First-principles data

[DFT-PBEsol] stannite Cu2ZnSnS4: unit cell volume = 310.5 Å³, number of formula units Z = 2
[DFT (r2SCAN)] monoclinic KEu(CO3)2 (C2/c): cell volume V (Z = 4) = 540.0 Å³
[DFT-PBE] tetragonal Ru3PtNiSi5 (P4mm): volume of the conventional unit cell (Z = 1) = 128.2 Å³
[DFT-PBEsol] orthorhombic Cu2FeGe3 (Cmmm): unit cell volume (12 atoms) = 173.5 Å³
[MS0] rhombohedral In5P3Sb2 (R3m): volume of the conventional unit cell (hexagonal axes) = 879.9 Å³, number of formula units Z = 3
[r2SCAN+rVV10] orthorhombic Sb(TeO3)Cl (Pnma): unit-cell volume = 434.9 Å³, number of formula units Z = 4
[r2SCAN+rVV10] rhombohedral Cs3Cu3Sb2 (R-3m): cell volume (hexagonal axes, 24 atoms) = 809.8 Å³
[hybrid DFT (HSE06)] hexagonal HfCuIn (P63mc): unit cell volume = 112.6 Å³, number of formula units Z = 2